DFT results

MnFeNi2B4 (Pm) by r²SCAN, harmonic, at constant volume → harmonic vibrational heat capacity at 298 K calculated with r2SCAN 144.8 J/(mol K)
SrRuPdGe2 (I-4m2) by r²SCAN → energy above the convex hull 0.0 meV atom⁻¹, crystal binding energy relative to isolated atoms 4.64 eV per atom, N(E_F) 0.29 per eV per atom, γ_bare 3.45 mJ/(mol K²), density 7.54 g cm⁻³
Au3 La3 Pt2 (Cmcm) by r²SCAN → energy above the convex hull 15 meV atom⁻¹, crystal binding energy relative to isolated atoms 5.20 eV per atom, N(E_F) 0.49 per eV per atom, γ_bare 9.20 mJ/(mol K²), density 12 g cm⁻³, formation energy E_f calculated with spin–orbit coupling (SOC) -1.011 eV per atom
Al4 Cu2 Sc5 (Pbam) by r²SCAN → energy above the convex hull 0.0 meV atom⁻¹, crystal binding energy relative to isolated atoms 4.31 eV per atom, N(E_F) 0.58 per eV per atom, γ_bare 15.1 mJ/(mol K²), density 3.82 g cm⁻³